Computed values

We ran PBEsol on Al4Cu4AuAg3Mn4 (P-43m) (remark: another spin order may be lower) and found that its total spin moment is 14.45 μB per formula unit.
When VWCN (I-4m2) is calculated with LAK (remark: another spin order may be lower), the total spin moment is 1.03 μB per formula unit.
We ran r2SCAN+rVV10 on monoclinic As2Te3 and found that its total spin moment is 0.00 μB per formula unit.
When Sn9Cu8NiMg9 (P31m) is calculated with PBEsol, the total spin moment is 0.00 μB per formula unit.
We ran HSE06 on Ru2Ge3 (Pbcn) and found that its total spin moment is 0.00 μB per formula unit.
When Ni5Y (P6/mmm) is calculated with PBE, the total spin moment is 1.55 μB per formula unit.
When CoRu2 (P63/mmc) is calculated with WC (remark: doubtful; another spin order may be lower), the total spin moment is 1.08 μB per formula unit.
When FeMnB8 (C2/m) is calculated with PBE, the total spin moment is 0.49 μB per formula unit.
When ScZrPt2 (Fm-3m) is calculated with r²SCAN, the total spin moment is 0.00 μB per formula unit.
We ran LDA on Rh3ScGe2 (Imma) and found that its total spin moment is 0.00 μB per formula unit.
When alpha-MoNa2O4 is calculated with r2SCAN+rVV10, the total spin moment is 0.00 μB per formula unit.
We ran r2SCAN+rVV10 on W3TaCsS8 (P-6m2) and found that its total spin moment is 0.00 μB per formula unit.
When CuFeSb (P4/nmm) is calculated with optB86b-vdW, the total spin moment is 2.31 μB per formula unit.
We ran r²SCAN on Al2Fe3Si (P63/mmc) (remark: other calculations of this phase find no net moment) and found that its total spin moment is 5.34 μB per formula unit.
When InTbBa2Se5 (Cmc21) is calculated with r2SCAN+rVV10 (remark: 4f moments left out), the total spin moment is 0.00 μB per formula unit.
We ran r2SCAN+D4 on CHP (I4mm) and found that its total spin moment is 0.00 μB per formula unit.